| Crystal | Symmetry | Functional | Remark | Enthalpy of formation [eV atom⁻¹] |
|---|---|---|---|---|
| cubic AlFeMnNb | No. 216 | LDA | doubtful: it includes the strain energy of another functional's geometry | -0.34 |
| cubic IrNi7 | No. 225 | r²SCAN | - | 0.01 |